First-principles data

Q: What does MS-B86bl give for HfZr3O8 (P422)?
A: The unit cell volume (12 atoms) is 135.1 Å³.

Task: estimate the DFT-PBEsol result for Sn6SSeTe4 (#8).
Answer: unit cell volume (Z = 2) 782.7 Å³ and volume per atom 32.61 Å³

Task: estimate the DFT-PBEsol result for NaBiSe2 (#166).
Answer: unit cell volume (hexagonal axes) 316.5 Å³ and number of formula units Z 3

Task: estimate the PET-MAD-S 1.6 (machine-learned potential) result for HfZrTi2Si2 (#8).
Answer: volume of the unit cell 208.5 Å³ and number of formula units Z 2

Task: estimate the DFT (r2SCAN) result for GeSiC (#109).
Answer: conventional cell volume 169.1 Å³ and number of formula units Z 4

Task: estimate the DFT (r2SCAN) result for Ni3Cu3Zn2B (#189).
Answer: volume of the unit cell 97.56 Å³ and number of formula units Z 1

Task: estimate the DFT-PBEsol result for Cd4Sn2S3Te3 (#156).
Answer: cell volume (12 atoms) 293.4 Å³ and volume per atom 24.45 Å³

Task: estimate the DFT (r2SCAN) result for Sc2CoNiGa4 (#38).
Answer: conventional cell volume 244.5 Å³ and number of atoms in the cell 16

Q: What does EAM (force field) give for TiPtCo2 (#11)?
A: The volume of the conventional unit cell (Z = 2) is 107.0 Å³.

Task: estimate the r²SCAN+rVV10 result for La4PtPTe2 (P2/m).
Answer: cell volume V 246.1 Å³ and number of formula units Z 1

Task: estimate the LAK result for MgCd3SeTe3 (P3m1).
Answer: conventional cell volume 280.2 Å³ and number of formula units Z 1

Task: estimate the DFT-PBEsol result for Rb3LiAg2Bi2 (Pm).
Answer: cell volume 281.6 Å³, number of formula units Z 1 and volume per atom 35.20 Å³

Q: What does r²SCAN+D3(BJ) give for Ti4GeSSe9 (#8)?
A: The unit cell volume is 657.0 Å³ and the number of atoms in the cell is 30.

Q: What does DFT (r2SCAN) give for CoNi2Al3 (#123)?
A: The unit cell volume is 69.96 Å³ and the number of atoms in the cell is 6.

Task: estimate the DFT-PBEsol result for Ru2CuAg (P2/m).
Answer: volume of the conventional unit cell 54.92 Å³ and number of formula units Z 1

Q: What does r²SCAN+D4 give for zinc-blende GaBi (F-43m)?
A: The unit cell volume is 252.9 Å³, the number of atoms in the cell is 8 and the volume per atom is 31.61 Å³.

Q: What does hybrid DFT (HSE06) give for Pb2TiSnO6 (#99)?
A: The unit cell volume is 132.5 Å³, the number of atoms in the cell is 10 and the volume per atom is 13.25 Å³.

Q: What does DFT (r2SCAN) give for La3Cu7Zn2 (R-3m)?
A: The conventional cell volume (hexagonal axes, 36 atoms) is 628.2 Å³ and the volume per atom is 17.45 Å³.

Task: estimate the DFT-PBEsol result for CdZnSi2O6 (#146).
Answer: cell volume V (hexagonal axes, 30 atoms) 294.3 Å³

Task: estimate the DFT (r2SCAN) result for HfV2O6 (#12).
Answer: unit cell volume 244.9 Å³ and number of formula units Z 2

Q: What does DFT-PBEsol give for FeMn2Pt3 (#156) (remark: not the ground state)?
A: The unit-cell volume is 84.20 Å³, the number of atoms in the cell is 6 and the volume per atom is 14.03 Å³.

Task: estimate the DFT-PBEsol result for Na2LiWO3F3 (#146).
Answer: unit-cell volume (hexagonal axes) 374.5 Å³, number of formula units Z 3 and volume per atom 12.48 Å³

Task: estimate the rev-vdW-DF2 result for YAlN2 (#166).
Answer: volume of the unit cell (hexagonal axes) 138.8 Å³ and number of atoms in the cell 12

Task: estimate the DFT-PBEsol result for Zr3Ni4Si3Ge (Imm2).
Answer: unit cell volume (22 atoms) 310.9 Å³ and volume per atom 14.13 Å³